Task: estimate the r²SCAN+U result for chromium(II) orthosilicate (Fddd, orthorhombic).
Answer: magnetic moment 0.00 μB/atom

Task: estimate the DFT-HSE06 result for NdPdBi (F-43m).
Answer: intrinsic carrier concentration at 300 K 3.2e+16 per cm³, intrinsic carrier concentration at 600 K 2.4e+18 per cm³ and intrinsic carrier concentration at 900 K 1.3e+19 per cm³

Task: estimate the DFT-r2SCAN result for Sc5Sn2Sb2 (Cmce, orthorhombic).
Answer: ρλ figure of merit along the worst transport axis 82.2 ×10⁻¹⁶ Ω m² and spin polarization of the current 15 %

Task: estimate the r²SCAN+rVV10 result for CdSnSbP (I212121) (at 300 K).
Answer: a-axis lattice thermal conductivity 5.4 W m-1 K-1, LTC along the b-axis 6.5 W m-1 K-1 and lattice thermal conductivity along the c axis 5.1 W m-1 K-1

Q: What does DFT-r2SCAN give for Y5As4S (Immm)?
A: The ⟨q_Bader⟩(Y) is 1.82 e, the ⟨q_Bader⟩(As) is -1.88 e and the ⟨q_Bader⟩(S) is -1.55 e.

Q: What does r²SCAN with HSE06's shift give for amorphous Ge43Se38Te19 (remark: a learned potential made the glass)?
A: The index of refraction at 1550 nm is 3.404.

Task: estimate the DFT-r2SCAN result for CoNi4Al5 (P4/mmm, tetragonal).
Answer: mean-field ordering temperature 184 K and Curie-Weiss temperature θCW 184 K

Task: estimate the DFT-r2SCAN result for CaLaPdZn (F-43m).
Answer: ħω_p (intraband, unscreened) 4.59 eV, lowest bulk plasmon energy 10.46 eV, solar energy absorption of an opaque layer 42 %, VLT (10 nm film) 31 % and mean imaginary part of the interband dielectric function from 800 to 2500 nm 26

Task: estimate the r²SCAN+rVV10 result for LaY2Se3 (Immm, orthorhombic).
Answer: Y–Se nearest-neighbor distance 2.87 Å and La–Se nearest-neighbor distance 2.93 Å

Task: estimate the r²SCAN+rVV10 result for a-CH (atomic ratio C:H = 95:5, 3.457 g/cc) (remark: a learned potential made the glass; the glass is under strong stress).
Answer: harmonic phonon specific heat at 100 K 0.0316 J/g·K, harmonic phonon specific heat at 150 K 0.110 J/g·K, harmonic phonon specific heat at 200 K 0.234 J/g·K, harmonic phonon specific heat at 250 K 0.389 J/g·K, harmonic phonon specific heat at 300 K 0.557 J/g·K and harmonic phonon specific heat at 400 K 0.883 J/g·K

Q: What does DFT-r2SCAN give for Ni3SnSe2S2 (C2)?
A: The barycentre of the filled part of the Se 4p band referenced to the Fermi energy is -4.21 eV, the S 3p PDOS per atom integrated over occupied states is 4.7 and the barycentre of the filled part of the S 3p band referenced to the Fermi energy is -4.84 eV.

Q: What does r²SCAN+rVV10 with HSE06 band edges give for the mercury vacancy in AgHg2AlTe4 (I-42m, tetragonal) (in the growth that favours it most)?
A: The midgap formation energy is 0.78 eV.

Q: What does DFT-r2SCAN give for Mg6Ag5Bi (Immm)?
A: The Ag 4d PDOS per atom integrated over occupied states is 9.9, the barycentre of the filled part of the Ag 4d band referenced to the Fermi energy is -5.41 eV, the Bi 6s PDOS per atom integrated over occupied states is 1.9, the barycentre of the filled part of the Bi 6s band referenced to the Fermi energy is -11.60 eV, the Bi 6p PDOS per atom integrated over occupied states is 4.5 and the barycentre of the filled part of the Bi 6p band referenced to the Fermi energy is -3.52 eV.

Task: estimate the r²SCAN+U result for Tl3Ni2CoF9 (P-3m1, trigonal).
Answer: ΔE to next VB (same spin) 0.00 eV

Q: What does DFT-r2SCAN give for wurtzite cadmium(II) oxide (P6_3mc, hexagonal) (+3% biaxial strain in the (10-10) plane)?
A: The min. optical phonon freq. at Γ (imag. as negative) is 52.80 cm⁻¹.

Q: What does DFT-r2SCAN give for Sr2Sb2O2S3 (C2/m, monoclinic)?
A: The modulus of rigidity (G) is 24.2 GPa, the Young's modulus is 62.2 GPa, the transverse contraction ratio is 0.29, the D_calc is 4.58 g/cm3, the bulk modulus B is 46.6 GPa and the AU is 0.88.